First-principles data

| compound | symmetry | theory | result |
|---|---|---|---|
| GaK2I3 | Immm | r2SCAN+rVV10 | conduction-band density-of-states effective mass 1.8 mₑ; electron effective density of states (Nc) at 300 K 5.8e+19 cm⁻³; ΔE to next CB 0.23 eV; hole effective mass 0.95 mₑ; hole DOS effective mass 4.5 mₑ; valence band effective density of states Nv at 300 K 2.4e+20 cm⁻³ |
| C2H8Co2O8P2 | P21/c | r2SCAN+rVV10 | conduction-band density-of-states effective mass 23 mₑ; electron effective density of states (Nc) at 300 K 2.8e+21 cm⁻³; separation between the lowest conduction band and the next one of the same spin 0.00 eV; hole effective mass 6.6 mₑ; hole DOS effective mass 7.5 mₑ; valence band effective density of states Nv at 300 K 5.2e+20 cm⁻³ |
| Mo3(PO4)4 | P21/c | r2SCAN+U | conduction-band density-of-states effective mass 13 mₑ; electron effective density of states (Nc) at 300 K 1.2e+21 cm⁻³; separation between the lowest conduction band and the next one of the same spin 0.00 eV; opposite-spin CB edge relative to the overall CB minimum 1.13 eV; hole effective mass 7.2 mₑ; hole DOS effective mass 3.3 mₑ |
| Li7Nb8O24 | P1 | r2SCAN | conduction-band density-of-states effective mass 7.2 mₑ; electron effective density of states (Nc) at 300 K 4.8e+20 cm⁻³; separation between the lowest conduction band and the next one of the same spin 2.58 eV; opposite-spin CB edge relative to the overall CB minimum 2.62 eV; hole effective mass 7.7 mₑ; hole DOS effective mass 5.7 mₑ |
| Na2DyMoO8P | Ibca | r2SCAN | conduction-band density-of-states effective mass 5.4 mₑ; electron effective density of states (Nc) at 300 K 3.1e+20 cm⁻³; ΔE to next CB 0.00 eV; hole effective mass 13 mₑ; hole DOS effective mass 11 mₑ; valence band effective density of states Nv at 300 K 9e+20 cm⁻³ |
| NiPbNa2F8 | Cmmm | r2SCAN+U | conduction-band density-of-states effective mass 1.2 mₑ; electron effective density of states (Nc) at 300 K 3.2e+19 cm⁻³; separation between the lowest conduction band and the next one of the same spin 0.54 eV; hole DOS effective mass 25 mₑ; valence band effective density of states Nv at 300 K 3.1e+21 cm⁻³; splitting between the top valence band and the next same-spin band 0.12 eV |
| V3LiO6 | P1 | r2SCAN+U | conduction-band density-of-states effective mass 11 mₑ; electron effective density of states (Nc) at 300 K 8.9e+20 cm⁻³; separation between the lowest conduction band and the next one of the same spin 0.01 eV; hole effective mass 8.3 mₑ; hole DOS effective mass 9.2 mₑ; valence band effective density of states Nv at 300 K 7e+20 cm⁻³ |
| Sr2MgB2O6 | C2/m | r2SCAN | conduction-band density-of-states effective mass 0.70 mₑ; electron effective density of states (Nc) at 300 K 1.5e+19 cm⁻³; ΔE to next CB 0.35 eV; hole effective mass 1.9 mₑ; hole DOS effective mass 3.8 mₑ; valence band effective density of states Nv at 300 K 1.8e+20 cm⁻³ |
| ThGeI6 | P-31m | r2SCAN+rVV10 | conduction-band density-of-states effective mass 1.9 mₑ; electron effective density of states (Nc) at 300 K 6.4e+19 cm⁻³; ΔE to next CB 0.29 eV; hole effective mass 1.1 mₑ; hole DOS effective mass 2.3 mₑ; valence band effective density of states Nv at 300 K 8.5e+19 cm⁻³ |
| C14H11Br2N | P21 | r2SCAN+rVV10 | conduction-band density-of-states effective mass 12 mₑ; electron effective density of states (Nc) at 300 K 1e+21 cm⁻³; ΔE to next CB 0.00 eV; hole effective mass 7.9 mₑ; hole DOS effective mass 7.4 mₑ; valence band effective density of states Nv at 300 K 5e+20 cm⁻³ |
| La2SiO5 | P21/c | r2SCAN | conduction-band density-of-states effective mass 1.8 mₑ; electron effective density of states (Nc) at 300 K 5.9e+19 cm⁻³; ΔE to next CB 0.01 eV; hole effective mass 7.4 mₑ; hole DOS effective mass 12 mₑ; valence band effective density of states Nv at 300 K 1.1e+21 cm⁻³ |
| Ba4TiP4 | P-43n | r2SCAN+rVV10 | conduction-band density-of-states effective mass 1.8 mₑ; electron effective density of states (Nc) at 300 K 6.2e+19 cm⁻³; ΔE to next CB 0.00 eV; hole effective mass 1.5 mₑ; hole DOS effective mass 3.5 mₑ; valence band effective density of states Nv at 300 K 1.6e+20 cm⁻³ |
| GaFeF6 | R-3 | r2SCAN+U | conduction-band density-of-states effective mass 32 mₑ; electron effective density of states (Nc) at 300 K 4.5e+21 cm⁻³; separation between the lowest conduction band and the next one of the same spin 0.00 eV; hole effective mass 2.5 mₑ; hole DOS effective mass 4.4 mₑ; valence band effective density of states Nv at 300 K 2.3e+20 cm⁻³ |
| Al4BaSb2O12 | I4/m | r2SCAN | conduction-band density-of-states effective mass 0.46 mₑ; electron effective density of states (Nc) at 300 K 7.9e+18 cm⁻³; ΔE to next CB 0.92 eV; hole effective mass 2.4 mₑ; hole DOS effective mass 2.3 mₑ; valence band effective density of states Nv at 300 K 8.8e+19 cm⁻³ |
| Ca2VP3O11 | P21/c | r2SCAN+U | conduction-band density-of-states effective mass 10 mₑ; electron effective density of states (Nc) at 300 K 8.1e+20 cm⁻³; separation between the lowest conduction band and the next one of the same spin 0.00 eV; opposite-spin CB edge relative to the overall CB minimum 1.27 eV; hole effective mass 43 mₑ; hole DOS effective mass 12 mₑ |
| Al2BaS4 | Cccm | r2SCAN+rVV10 | conduction-band density-of-states effective mass 0.75 mₑ; electron effective density of states (Nc) at 300 K 1.6e+19 cm⁻³; ΔE to next CB 0.33 eV; hole effective mass 1.4 mₑ; hole DOS effective mass 2.7 mₑ; valence band effective density of states Nv at 300 K 1.1e+20 cm⁻³ |